Calculated properties

Formula; Space group; Case; Theory; Result; experimental value
1T-titanium(IV) sulfide; -; -; rev-vdW-DF2; "crystal density 3.30 g/cm³; energy above the convex hull of competing phases -18 meV/atom; electronic DOS g(EF) 0.14 per eV per atom"; density = 3.27 g/cm³ (C6)
CoBO3; R-3c; Cl on O's site; DFT-HSE06; "(+/0) thermodynamic transition level above the valence band edge 2.27 eV; (+/0) thermodynamic transition level below the conduction band edge 1.00 eV"; -
CsAu3Ga2 intermetallic; Pnma; -; DFT-r2SCAN; "average Bader charge of Cs 0.74 e; average Bader charge of Au -0.63 e; average Bader charge of Ga 0.57 e"; -
La2MgNi3Sb4 (lanthanum magnesium nickel antimonide); P-4m2; -; DFT-r2SCAN; "zz component of the La electric-field-gradient tensor in its principal axis system 2.69 ×10²¹ V/m²; asymmetry parameter η of the La EFG tensor 0.37; La quadrupolar coupling constant CQ (absolute value) 13.4 MHz; highest-frequency La NQR line 2.83 MHz; zz component of the Mg electric-field-gradient tensor in its principal axis system -0.36 ×10²¹ V/m²; asymmetry parameter η of the Mg EFG tensor 0.00"; -